{"compound": "Ca₂Co₃Ge₂P₂Pd", "space_group": "C2, monoclinic", "method": "r²SCAN", "average distance from the Co site to its 4 nearest neighbors [angstrom]": 2.297}